derived from a calculation of effective masses (r²SCAN on HSE06+D3's structure, without spin-orbit coupling) gives InSeBr (R3m) a mean hole mass within the layers in r2SCAN of 0.83 mₑ.

r²SCAN+U predicts that CoMn$_2$F$_6$ (C2/c) has a density of 4.40 g/cm³.

PBE+D3(BJ) predicts that a two-dimensional crystal of CdSc$_2$Se$_4$ (2L, θ = 180°, Se atop Sc) has a binding energy of the two layers of 0.304 J/m².

r2SCAN meta-GGA predicts that LiTlPdF6 (P-31c) has a net moment of 0.00 μB/atom.